Crystal; Symmetry; System; Theory; Remark; Result
Mg5Rh4Cu; P4/mmm; -; r2SCAN; -; "ε″ (interband, 3 eV) 7.7; ε″ (interband, 5 eV) 5.0"
MgCdPb4S2Se4; Cm, #8; -; r2SCAN; -; theoretical energy band gap 1.48 eV
CaAgF5 (calcium silver fluoride); P-1, #2; -; r2SCAN; -; "E above hull 60 meV/atom; cohesive energy of the solid 3.79 eV atom⁻¹; ρ_calc 4.04 g/cm³"
Ag2TiSe3 (silver titanium selenide); Imm2, #44; -; PBEsol; -; enthalpy of formation -0.47 eV atom⁻¹
AgMnPaS4 (silver manganese protactinium sulfide); Imma, #74; -; r2SCAN shifted to the HSE06 gap; -; "theoretical E_onset − Eg 0.19 eV; lowest photon energy with direct absorption coefficient α_dir ≥ 10 μm⁻¹ 2.30 eV; absorption coefficient at 589 nm from direct transitions 2.0 per μm; limiting efficiency of a 0.5-micrometre-thick solar cell based on the direct absorption spectrum 20.3 %"
ZnSe–Cd0.25Mg0.75S0.75Se0.25 heterointerface, (110) orientation, at the in-plane lattice constant of ZnSe; -; -; HSE06 + SOC; -; "conduction band discontinuity ΔEc (positive if higher in Cd0.25Mg0.75S0.75Se0.25) 0.118 eV; valence band discontinuity ΔEv (positive if higher in ZnSe) 0.877 eV; theoretical band gap of ZnSe 2.323 eV; theoretical band gap of Cd0.25Mg0.75S0.75Se0.25 3.318 eV"
Sc3Ni6In2 intermetallic; Im-3m, #229; -; r2SCAN; -; "R at λ = 450 nm 55 %; R at λ = 550 nm 64 %; R at λ = 633 nm 65 %; R at λ = 650 nm 66 %"
Th7Te12 (thorium telluride); P-6, #174; -; r2SCAN+rVV10; the magnetic order is undecided; total magnetic moment per atom 0.01 Bohr magnetons per atom
MgAg2GeS4; I-4; Sn substituting for Ge, 1 in 5; r2SCAN+rVV10; -; substitution energy -0.08 eV
a-Ge10Se90; -; -; r2SCAN with HSE06's shift; a learned potential made the glass; refractive index n at λ = 1550 nm 2.584
AgAl intermetallic; Pmmn, #59; -; PBEsol; -; Debye temperature (elastic) 324.1 K
PdAgSn2 intermetallic; -; (11-20)-oriented film, thickness: approx. 10 Å; BEEF-vdW; -; density of states N(E) averaged over approximately EF ± 0.2 eV 0.431 states/eV per atom